Simulation summary

Cu4Tb3Si4 (#71) / r2SCAN meta-GGA (remark: 4f moments left out) / total magnetic moment: 0.00 μB per formula unit
Pd4FeNb (#65) / DFT (PBEsol) / net moment: 0.00 μB/formula unit
Ba3RuFeO6 (R-3c) / r2SCAN meta-GGA (remark: another spin order may be lower) / magnetic moment: 6.01 μB/formula unit
D019 Co3Mo (#194) / DFT-LDA / net moment: 0.00 μB/formula unit
alpha-krypton difluoride (#139) / rev-vdW-DF2 / net magnetic moment: 0.00 μB/formula unit
AuCoTi4 (#123) / DFT (PBEsol) / total magnetic moment per formula unit: 0.4 μ_B
Ni2Pt2Co3Mn (#115) / DFT (PBEsol) (remark: another spin order may be lower) / magnetic moment: 10.45 μB per formula unit
ilmenite NiTiO3 (R-3) / vdW-DF2 (remark: in its own antiferromagnetic order) / total magnetic moment: 0.00 μB per formula unit